compound, symmetry, system, method, result
FrOsF6, R-3m, "+2% biaxial strain in the (10-10) plane, other dimensions held", PBEsol, net magnetic moment μ 0.38 μB/atom
1L-GaSe/1L-HfNBr, -, -, r2SCAN+rVV10, interlayer binding energy 12.90 meV Å⁻²; vdW gap width 3.633 Å; interfacial dipole 0.044 eV
Ba₃GaGe₃, "Imm2, #44", -, r2SCAN, Ba 5d partial density of states at the Fermi level per eV per Ba atom 0.49; Ga 4s partial density of states at the Fermi level per eV per Ga atom 0.045; Ga 4p partial density of states at the Fermi level per eV per Ga atom 0.33; Ge 4s partial density of states at the Fermi level per eV per Ge atom 0.038; Ge 4p partial density of states at the Fermi level per eV per Ge atom 0.18
Nb₂RuB₂, "P4/mnc, #128", -, r2SCAN, V_zz at the Nb nucleus -3.50 ×10²¹ V/m²; η of the EFG at Nb 0.36; abs(C_Q) for Nb 27.1 MHz; highest nuclear quadrupole resonance frequency of niobium 4.47 MHz; V_zz at the Ru nucleus -2.62 ×10²¹ V/m²; η of the EFG at Ru 0.00